{"compound": "Ba3GeTc2O9", "space_group": "P4/mmm", "method": "r2SCAN meta-GGA", "total magnetic moment per atom [μB per atom]": 0.0}
{"compound": "RbGeF3", "space_group": "No. 11", "method": "r2SCAN meta-GGA", "total magnetic moment per atom [μB per atom]": 0.0}
{"compound": "LiCuO", "space_group": "P63/mmc", "method": "r2SCAN meta-GGA", "total magnetic moment per atom [μB per atom]": 0.0}
{"compound": "AcAlCl6", "space_group": "No. 146", "method": "r2SCAN+rVV10", "total magnetic moment per atom [μB per atom]": 0.0}
{"compound": "ordered Cs0.2K0.8Br", "space_group": "No. 87", "method": "r2SCAN+rVV10", "total magnetic moment per atom [μB per atom]": 0.0}
{"compound": "BaAlGeH", "space_group": "No. 156", "method": "r2SCAN+rVV10", "total magnetic moment per atom [μB per atom]": 0.0}
{"compound": "CaZn26S27", "space_group": "No. 216", "method": "r2SCAN meta-GGA", "total magnetic moment per atom [μB per atom]": 0.0}
{"compound": "cubic indium mononitride", "method": "r2SCAN+rVV10", "total magnetic moment per atom [μB per atom]": 0.0}
{"compound": "Sr2CoO3Cl", "space_group": "Pmmn", "method": "r2SCAN meta-GGA", "total magnetic moment per atom [μB per atom]": 0.0}
{"compound": "ThRhAs", "space_group": "F-43m", "method": "r2SCAN meta-GGA", "total magnetic moment per atom [μB per atom]": 0.0}
{"compound": "Ba3Mg2Sb2Te2", "space_group": "No. 166", "method": "r2SCAN+rVV10", "total magnetic moment per atom [μB per atom]": 0.0}
{"compound": "K2CoCl4", "space_group": "P21/m", "method": "r2SCAN meta-GGA", "total magnetic moment per atom [μB per atom]": 0.0}
{"compound": "BaSn3", "space_group": "I4/mmm", "method": "r2SCAN meta-GGA", "total magnetic moment per atom [μB per atom]": 0.0}
{"compound": "Ti3NbAu2C2", "space_group": "No. 156", "method": "r2SCAN meta-GGA", "total magnetic moment per atom [μB per atom]": 0.0}
{"compound": "Sr2ZrTeO6", "space_group": "No. 148", "method": "r2SCAN meta-GGA", "total magnetic moment per atom [μB per atom]": 0.0}
{"compound": "AgBiOBr2", "space_group": "P4/nmm", "method": "r2SCAN+rVV10", "total magnetic moment per atom [μB per atom]": 0.0}
{"compound": "BaMg2IrH8", "space_group": "No. 47", "method": "r2SCAN meta-GGA", "total magnetic moment per atom [μB per atom]": 0.0}
{"compound": "NbSn13", "space_group": "No. 10", "method": "r2SCAN meta-GGA", "remark": "the magnetic order is undecided", "total magnetic moment per atom [μB per atom]": 0.0}
{"compound": "Tl2SrI4", "space_group": "No. 139", "method": "r2SCAN+rVV10", "total magnetic moment per atom [μB per atom]": 0.0}
{"compound": "YMnSi", "space_group": "No. 139", "method": "r2SCAN meta-GGA", "total magnetic moment per atom [μB per atom]": 0.0}
{"compound": "tantalum(IV) telluride", "space_group": "No. 166", "method": "r2SCAN+D3", "total magnetic moment per atom [μB per atom]": 0.0}
{"compound": "Na5F7", "space_group": "R-3m", "method": "DFT-LDA", "total magnetic moment per atom [μB per atom]": 0.0}
{"compound": "Fr2HfCl6", "space_group": "P-3m1", "method": "HSEsol", "total magnetic moment per atom [μB per atom]": 0.0}
{"compound": "simple cubic barium bismuth oxide", "method": "r2SCAN+rVV10", "total magnetic moment per atom [μB per atom]": 0.0}
{"compound": "double perovskite Ba2InSbO6", "method": "HSE06 hybrid DFT", "total magnetic moment per atom [μB per atom]": 0.0}
{"compound": "lithium fluoride", "space_group": "No. 136", "method": "r2SCAN+rVV10", "total magnetic moment per atom [μB per atom]": 0.0}
{"compound": "RbAuSe", "space_group": "No. 51", "method": "r2SCAN+rVV10", "total magnetic moment per atom [μB per atom]": 0.0}
{"compound": "K6Mg5(CO3)8", "space_group": "No. 166", "method": "r2SCAN+rVV10", "total magnetic moment per atom [μB per atom]": 0.0}
{"compound": "La4Sc3O10", "space_group": "No. 139", "method": "DFT (PBE)", "total magnetic moment per atom [μB per atom]": 0.0}
{"compound": "sodium hexahydroaluminate", "space_group": "No. 148", "method": "DFT (PBEsol)", "total magnetic moment per atom [μB per atom]": 0.0}
{"compound": "BeNH", "space_group": "P4/nmm", "method": "r2SCAN meta-GGA", "total magnetic moment per atom [μB per atom]": 0.0}
{"compound": "NaZnWN3", "space_group": "No. 67", "method": "r2SCAN meta-GGA", "total magnetic moment per atom [μB per atom]": 0.0}